DFT-HSE06 run on tetragonal CuCd2GaS4 (space group I-42m) finished: unit-cell volume (Z = 2) = 354.1 Å³, volume per atom = 22.13 Å³
Stillinger-Weber (force field) run on hexagonal ZnS (space group P6_3mc) finished: unit-cell volume = 553.0 Å³, number of atoms in the cell = 28
SevenNet-l3i5 (machine-learned potential) run on rhombohedral CoCu (space group R-3m) finished: unit-cell volume (hexagonal axes) = 137.3 Å³, number of formula units Z = 6, volume per atom = 11.44 Å³
rVV10 run on rhombohedral BiSb3S3 (space group R-3m) finished: unit-cell volume (hexagonal axes, Z = 6) = 1176 Å³
rVV10 run on trigonal WMoSTe3 (space group P3m1) finished: unit-cell volume = 145.9 Å³, number of formula units Z = 1
r2SCAN+rVV10 run on K3Y2Zr4Co4Bi5Se2 (space group R3m) finished: unit-cell volume (hexagonal axes, 60 atoms) = 1645 Å³, volume per atom = 27.41 Å³
DFT-r2SCAN run on Rb2Ba3Ta2W2O15 (space group P-3m1) finished: unit-cell volume = 332.9 Å³, number of formula units Z = 1
r2SCAN+D4 run on rhombohedral SbAsTeSe2 (space group R3m) finished: unit-cell volume (hexagonal axes, Z = 3) = 404.8 Å³, volume per atom = 26.99 Å³
PET-OMat-S (machine-learned potential) run on rhombohedral Pd2Co3Si10 (space group R-3m) finished: unit-cell volume (hexagonal axes, Z = 3) = 635.5 Å³
DFT-HSE06 run on Lu2Te3 (space group Fddd) finished: unit-cell volume (80 atoms) = 2685 Å³
DFT-PBE run on hexagonal ScRh6P4 (space group P-6m2) finished: unit-cell volume (Z = 1) = 154.7 Å³
RPBE run on zinc-blende HgSe (space group F-43m) finished: unit-cell volume = 256.5 Å³, number of formula units Z = 4, volume per atom = 32.06 Å³
DFT-r2SCAN run on hexagonal FeZn2Al6 (space group P-62m) finished: unit-cell volume = 130.9 Å³, number of atoms in the cell = 9
r2SCAN+rVV10 run on monoclinic Pb2SiSe4 (space group P2_1/c) finished: unit-cell volume = 794.9 Å³, number of atoms in the cell = 28
DFT (LDA) run on cubic Ag2CoAl (space group Fm-3m) (remark: doubtful) finished: unit-cell volume (Z = 4) = 222.0 Å³
MS-B86bl run on tetragonal BeSiSb2 (space group I-42d) finished: unit-cell volume (Z = 4) = 398.7 Å³, volume per atom = 24.92 Å³
DFT-r2SCAN run on orthorhombic Li4TaNbV2S8 (space group Imm2) finished: unit-cell volume (32 atoms) = 482.9 Å³, volume per atom = 15.09 Å³
PBE+U run on monoclinic Cs2Ni2O3 (space group P2_1/c) finished: unit-cell volume = 375.6 Å³, number of atoms in the cell = 14, volume per atom = 26.83 Å³
DFT-r2SCAN run on orthorhombic LaMnN2 (space group Pmmn) finished: unit-cell volume = 107.4 Å³, number of atoms in the cell = 8
DFT-HSE06 run on trigonal SiBCP (space group P3m1) finished: unit-cell volume = 43.76 Å³, number of atoms in the cell = 4, volume per atom = 10.94 Å³
DFT-r2SCAN run on monoclinic SrCa3Mg2P4 (space group P2_1) finished: unit-cell volume = 483.0 Å³, number of atoms in the cell = 20
DFT-r2SCAN run on tetragonal Ca2CoPtN (space group P4/mmm) finished: unit-cell volume (Z = 1) = 87.20 Å³, volume per atom = 17.44 Å³
DFT-r2SCAN run on hexagonal Pd2BiSb (space group P-6m2) finished: unit-cell volume (4 atoms) = 90.36 Å³
r2SCAN+rVV10 run on Fe3Co2Ni (space group P-3m1) finished: unit-cell volume = 68.04 Å³, number of atoms in the cell = 6, volume per atom = 11.34 Å³
HSE06+D3 run on orthorhombic VO (space group Pmmn) finished: unit-cell volume = 37.80 Å³, number of atoms in the cell = 4, volume per atom = 9.450 Å³
DFT-r2SCAN run on tetragonal Ir2Zn2In (space group I4/mmm) finished: unit-cell volume = 148.3 Å³, number of formula units Z = 2
DFT (LDA) run on rhombohedral KYO2 (space group R-3m) finished: unit-cell volume (hexagonal axes, 12 atoms) = 180.8 Å³
DFT-r2SCAN run on elpasolite Rb2NaAlF6 (space group Fm-3m) finished: unit-cell volume = 566.0 Å³, number of atoms in the cell = 40
PBE+D3(BJ) run on B8N6PAs (space group Pmm2) finished: unit-cell volume (16 atoms) = 170.0 Å³
r2SCAN+D3(BJ) run on rhombohedral WTa2VC3 (space group R3m) finished: unit-cell volume (hexagonal axes) = 236.6 Å³, number of atoms in the cell = 21
DFT-r2SCAN run on rhombohedral CaC6 finished: unit-cell volume (hexagonal axes, Z = 3) = 217.1 Å³, volume per atom = 10.34 Å³
MS2 run on MnP-type NiSi finished: unit-cell volume = 94.64 Å³, number of formula units Z = 4, volume per atom = 11.83 Å³